Simulation summary

Within LAK, HfMn [P-6m2] (remark: not the ground state) is found to have a conventional cell volume of 40.35 Å³ and a number of atoms in the cell of 2.

the Y-Rh-Au-Al compound Y₂RhAuAl₄ [Amm2] was studied in r²SCAN, where its conventional cell volume equals 306.8 Å³ and its number of atoms in the cell equals 16.

Within SevenNet-l3i5 (machine-learned potential), lutetium titanium oxide (Lu₄Ti₃O₁₂) [R3̄] is found to have a unit cell volume (hexagonal axes, 57 atoms) of 644.6 Å³ and a volume per atom of 11.31 Å³.

Within SOGGA, TaSi₂ (tantalum disilicide) [C2/m] is found to have a unit cell volume of 188.7 Å³ and a number of formula units Z of 4.